Calculated properties

| compound | space group | case | method | remark | result |
|---|---|---|---|---|---|
| orthorhombic La$_2$Th$_3$ | Immm | (015)-oriented surface | r2SCAN+rVV10 | - | vacuum work function 3.5 eV |
| a-(SnO$_2$)$_{0.837}$(Al$_2$O$_3$)$_{0.163}$ | - | - | r2SCAN+rVV10 | a learned potential made the glass | volumetric mass density 5.87 g/cm³ |
| Sr2IrTaO6 | Fm-3m | - | DFT (r2SCAN) | - | Ta–O nearest-neighbor distance 1.97 angstrom; Ir–O nearest-neighbor distance 2.02 angstrom; Sr–O nearest-neighbor distance 2.82 angstrom |
| triclinic LaTiO$_2$N | P1 | - | DFT (r2SCAN) | - | E above hull 28 meV per atom; cohesive energy per atom 6.78 eV/atom; crystal density 6.28 g/cm³ |
| trigonal MoP$_2$S$_2$ | P3m1 | temperature: 300 | Boltzmann equation in r2SCAN+rVV10 | relaxed again to a c axis 7% longer than its try's | directionally averaged lattice thermal conductivity κ$_L$ at room temperature from the r2SCAN phonon BTE 57.75 W/mK; lattice thermal conductivity along the least conductive direction at room temperature (dispersion-corrected r2SCAN) 0.73 W/mK; max-to-min anisotropy ratio of the phonon thermal conductivity at room temperature from r²SCAN BTE calculations 118.70; r2SCAN+vdW average phonon linewidth-to-frequency ratio at room temperature 0.3 %; fraction of the phonon thermal conductivity carried by interband tunneling at room temperature (r2SCAN BTE) 0.09 % |
| CoFeV4O12 | P1 | - | hybrid DFT (HSE06) | - | calculated minimum vertical gap between the valence and conduction bands 1.85 eV |
| orthorhombic WMn$_2$B | Cmcm | - | DFT (r2SCAN) | - | K$_0$ 253 GPa |
| hexagonal CsPbSb | P6$_3$mc | - | vdW-DF-C09 | - | cell volume per atom 42 Å^3/atom |
| a-S$_{66.67}$Ge$_{33.33}$ | - | - | r2SCAN+rVV10 | a learned potential made the glass | electronic dielectric constant 4.40; ε$_{static}$ 6.39 |
| orthorhombic Dy$_2$MgS$_4$ | Cmc2$_1$ | - | DFT (PBEsol) | - | ΔH$_f$ -1.9 eV/atom |
| C5H3ClCuN2O2 | Pbcm | - | r2SCAN+rVV10 | - | band gap pressure coefficient -51.4 meV/GPa; calculated volumetric deformation potential of the energy gap 1.17 eV; calculated logarithmic volume derivative of the minimum direct bandgap 0.78 eV; logarithmic volume derivative of the magnetic moment 0.10; bulk modulus under hydrostatic loading 22.7 GPa |
| Cr3Si-type Nb$_3$Si | - | (100)-oriented surface, Nb termination above Nb$_2$Si | DFT (r2SCAN) | - | vacuum work function 3.6 eV |
| monoclinic KLaTi$_2$O$_6$ | C2/m | - | SCAN | doubtful | direction-averaged hole mass m$_h$ (harmonic mean) 1.442 mₑ |
| Tl2MnF8 | P-1 | - | r2SCAN+U | - | Mn–F nearest-neighbor distance 2.01 angstrom; Tl–F nearest-neighbor distance 2.12 angstrom |
| SiC(110) [F$\bar{4}$3m] covered by RbHgF$_3$(110) [Pm$\bar{3}$m] | - | - | r2SCAN+rVV10 | - | W$_{sep}$ 3.51 J/m2; shortest film–substrate distance 1.66 angstrom; dipole potential step across the interface -0.27 eV |
| orthorhombic Bi$_3$B$_5$O$_{12}$ | Pnma | F substitutional on O (F$_{\mathrm{O}}$), 4c site (0.34, 0.25, 0.15) | r2SCAN+rVV10 with HSE06 band edges | - | zero-phonon line energy E$_{ZPL}$ for capture of a hole by the defect with charge 0 3.50 eV; structural relaxation energy after a defect of charge 0 captures a hole 1.54 eV; mean energy of the phonons coupled to hole capture by a centre of charge 0 50 meV; classical activation barrier to radiationless hole capture at a centre of charge 0 0.62 eV; E$_{em}$ (radiative h⁺ capture, initial charge 0) 1.96 eV; FWHM at room temperature of the luminescence from hole capture by a centre of charge 0 0.76 eV |
| hexagonal ScRu$_2$ | P6$_3$/mmc | - | DFT (r2SCAN) | - | pressure derivative of the highest mode frequency 3.4 cm-1/GPa; Grüneisen parameter of the highest-frequency mode 2.32; lowest mode gamma of vibrations at 50 cm-1 or higher -0.5; K$_0$ 205 GPa |
| rhombohedral Tl$_4$ErY$_3$S$_8$ | R$\bar{3}$m | - | hybrid DFT (HSE06) | 4f levels left out | calculated band gap with SOC 1.87 eV |
| orthorhombic Ca$_2$ZrO$_4$ | Pbam | Li substitutional on Ca (Li$_{\mathrm{Ca}}$) | r2SCAN with HSE06 band edges | further charges may be stable | zero-phonon line (ZPL) for electron capture at q = 0 4.54 eV; Franck–Condon shift for electron capture at charge 0 1.28 eV; mean phonon energy of the q → q − 1 electron-capture transition with q = 0 51 meV; Huang–Rhys factor S (lower bound, electron capture, q = 0) 25.4; classical barrier for electron capture by multiphonon emission at a center of charge 0 2.06 eV; emission peak energy for radiative electron capture in charge state 0 3.26 eV |
| monoclinic NaBS$_2$O$_8$ | P2/c | - | DFT (r2SCAN) | - | number of 2p electrons per boron atom in filled states 1.1; occupied B 2p band center relative to the valence band maximum -7.49 eV; number of 3p electrons per sulfur atom in filled states 1.3; occupied S 3p band center relative to the valence band maximum -6.38 eV; number of 2p electrons per oxygen atom in filled states 4.8; occupied O 2p band center relative to the valence band maximum -2.94 eV |
| Gd6NiTe2 | P-62m | - | r2SCAN+rVV10 | - | pressure derivative of the highest mode frequency 5.3 cm-1/GPa; Grüneisen parameter of the highest-frequency mode 2.20; lowest mode gamma of vibrations at 50 cm-1 or higher 0.9; K$_0$ 60 GPa |
| orthorhombic LaTi$_2$O$_5$ | Pmmn | - | hybrid DFT (HSE06) | - | calculated minimum vertical gap between the valence and conduction bands 0.59 eV |
| orthorhombic Cs$_2$AuBi | Cmcm | biaxially strained by +3% in the (100) plane, cell otherwise fixed | GLLB-SC | - | calculated E$_g$^dir 1.869 eV |
| orthorhombic Ag$_3$ZnAl$_2$ | Imma | - | DFT (r2SCAN) | - | g(E$_F$) 0.28 per eV per atom |
| monoclinic MnGeS$_3$ | P2$_1$/c | - | r2SCAN+rVV10 | - | cell volume per atom 24 Å^3/atom |
| rhombohedral Pb$_4$LaSb$_3$O$_{13}$ | R3m | - | hybrid DFT (HSE06) | - | calculated bandgap energy 2.6 eV |
| orthorhombic TaNbO$_5$ | Pnma | - | DFT (r2SCAN) | - | shear modulus 40.8 GPa; modulus of elasticity 109 GPa; Poisson's ratio 0.33; crystal density 4.70 g/cm³; bulk modulus under hydrostatic loading 108 GPa; universal anisotropy index A^U 0.32 |
| cubic IrPS | P2$_1$3 | - | hybrid DFT (HSE06) | - | calculated minimum vertical gap between the valence and conduction bands 3.18 eV; calculated band gap with SOC 2.65 eV; calculated lowest direct energy gap with spin–orbit effects 3.10 eV |
| Nb4GaC2 | R-3m | - | hybrid DFT (HSE06) | - | mean density of states in a window of roughly ±0.2 eV centred on E$_F$ 0.342 states/eV per atom |
| orthorhombic Zr$_2$WO$_4$(PO$_4$)$_2$ | - | Al substitutional on Zr (Al$_{\mathrm{Zr}}$) | hybrid DFT (HSE06) | further charges may be stable | (0/-) acceptor level above the valence band 1.00 eV; (0/-) acceptor level below the conduction band 4.27 eV |
| amorphous Ca$_{0.9}$Hf$_{0.1}$O$_{1.1}$ on top of GaN | - | - | r2SCAN with hybrid band edges | a learned potential made the glass; this method failed a lab check: barrier for electrons | conduction band offset (CBO, barrier for electrons) 1.113 eV |
| film of Ba$_3$Nb$_2$O$_8$(01$\bar{1}$5) [R$\bar{3}$m] on K$_3$P(10$\bar{1}$1) [P6$_3$/mmc] | - | - | r2SCAN+rVV10 with HSE06 band edges | - | valence band lineup (Ba$_3$Nb$_2$O$_8$ measured from K$_3$P) -3.95 eV; conduction band lineup (Ba$_3$Nb$_2$O$_8$ measured from K$_3$P) 1.36 eV |